rhombohedral RbLuO2(0001)/half-Heusler LiZnP(110) heterojunction by r²SCAN+rVV10 with HSE06 band edges => VBO (film − the substrate) 1.03 eV, CBO (film − the substrate) 4.35 eV